| Formula | Symmetry | Theory | Result |
|---|---|---|---|
| Hf2Pt9Ge | P4/mmm | r²SCAN | field gradient's asymmetry (Hf) 0.00; field gradient Vzz (Ge) 0.31 ×10²¹ V/m²; field gradient's asymmetry (Ge) 0.00 |
| GaCoIr2 | P4/mmm, tetragonal | r²SCAN | field gradient's asymmetry (Co) 0.00; field gradient Vzz (Ga) -1.53 ×10²¹ V/m²; field gradient's asymmetry (Ga) 0.00 |